Simulation summary

C6H12N2S2 (P21/c, no. 14) by r²SCAN+rVV10 => mean on-site force constant Φii of C 732 N/m, mean on-site force constant Φii of H 232 N/m, mean on-site force constant Φii of N 692 N/m, mean on-site force constant Φii of S 235 N/m
orthorhombic SiP2 (Pbam, no. 55) by r²SCAN+rVV10 => mean on-site force constant Φii of Si 250 N/m, mean on-site force constant Φii of P 191 N/m
Ba2V2O7 (barium vanadium oxide) (P-1, no. 2) by DFT-r2SCAN => mean on-site force constant Φii of Ba 91 N/m, mean on-site force constant Φii of V 812 N/m, mean on-site force constant Φii of O 236 N/m
Cu3MgFe2O8 (copper magnesium iron oxide) (R-3m, no. 166) by r²SCAN+U => mean on-site force constant Φii of Cu 245 N/m, mean on-site force constant Φii of Mg 190 N/m, mean on-site force constant Φii of Fe 292 N/m, mean on-site force constant Φii of O 180 N/m